Computed values

According to MACE-MPA-0 (machine-learned potential), HfZr3O8 [Pmmm, No. 47] has a conventional cell volume of 158.2 Å³ and a number of formula units Z of 1. According to r2SCAN, Mg4IrPdGe2 [P-6m2, No. 187] has a conventional cell volume (8 atoms) of 140.0 Å³. According to r2SCAN, Hf5N4 [P-3m1, No. 164] has a conventional cell volume of 115.7 Å³ and a number of atoms in the cell of 9. At the r2SCAN+U level, CuWO4 [P2/c] shows a conventional cell volume of 263.8 Å³, a number of atoms in the cell of 24 and a volume per atom of 10.99 Å³. At the PET-OMat-S+D3(BJ) (machine-learned potential) level, Rb2Zn2OSe2 [C2/m, No. 12] shows a conventional cell volume (Z = 2) of 332.3 Å³ and a volume per atom of 23.74 Å³. At the MACE-MPA-0 (machine-learned potential) level, Ta2WRu [P4/mmm, No. 123] shows a conventional cell volume (Z = 1) of 66.19 Å³. According to r2SCAN, AlGa5N6 [R3, No. 146] has a conventional cell volume (hexagonal axes) of 405.2 Å³ and a number of formula units Z of 3. According to PBEsol, Zn3Sb2O6 [P21/c, No. 14] has a conventional cell volume of 690.8 Å³ and a number of formula units Z of 4. At the HSEsol level, Sc2SbTe [Pmmn, No. 59] shows a conventional cell volume of 199.6 Å³ and a number of formula units Z of 2. According to r2SCAN, NiIrPt6 [I4/mmm, No. 139] has a conventional cell volume of 234.7 Å³, a number of atoms in the cell of 16 and a volume per atom of 14.67 Å³. At the PET-OMat-S+D3(BJ) (machine-learned potential) level, In2BiSbS2 [Cm, No. 8] shows a conventional cell volume (Z = 2) of 340.8 Å³ and a volume per atom of 28.40 Å³. According to PBEsol, BaVAsO6 [P312] has a conventional cell volume (9 atoms) of 124.1 Å³ and a volume per atom of 13.79 Å³. At the PBEsol level, Co2PtPdSi2 [P-4m2, No. 115] shows a conventional cell volume of 80.84 Å³, a number of formula units Z of 1 and a volume per atom of 13.47 Å³. According to PBEsol, Li6CdCl8 [Fm-3m, No. 225] has a conventional cell volume (Z = 4) of 1090 Å³ and a volume per atom of 18.16 Å³. According to PBEsol, scheelite-type lutetium orthovanadate [I41/a, No. 88] has a conventional cell volume (24 atoms) of 268.5 Å³ and a volume per atom of 11.19 Å³. According to r2SCAN+D4, Al3InN4 [P-43m, No. 215] has a conventional cell volume of 91.81 Å³ and a number of formula units Z of 1. At the r2SCAN level, Cd2ZnS3 [Imm2, No. 44] shows a conventional cell volume (12 atoms) of 279.4 Å³. At the SCAN+rVV10 level, AlB2PAs2 [Imm2, No. 44] shows a conventional cell volume (Z = 2) of 187.6 Å³ and a volume per atom of 15.64 Å³. At the PET-OMat-S (machine-learned potential) level, AgNiAl2 [Pmma, No. 51] shows a conventional cell volume (Z = 2) of 117.4 Å³. At the r2SCAN level, LaCoZr2N4 [Cmcm, No. 63] shows a conventional cell volume (Z = 4) of 409.9 Å³. At the PBEsol level, TaNbIr [Fmmm, No. 69] shows a conventional cell volume of 410.2 Å³ and a number of atoms in the cell of 24. According to r2SCAN, W3Mo [Fm-3m, No. 225] has a conventional cell volume of 253.4 Å³, a number of formula units Z of 4 and a volume per atom of 15.84 Å³. At the r2SCAN level, CuZn3O(PO4)2 [C2/m] shows a conventional cell volume of 663.0 Å³, a number of formula units Z of 4 and a volume per atom of 11.05 Å³. According to r2SCAN, LaAgO2 [R-3m, No. 166] has a conventional cell volume (hexagonal axes) of 232.5 Å³ and a number of formula units Z of 3.